When Ir4P4TeSe3 (R3) is calculated with GGA-PBEsol, the unit cell volume (hexagonal axes) is 602.9 Å³ and the number of formula units Z is 3.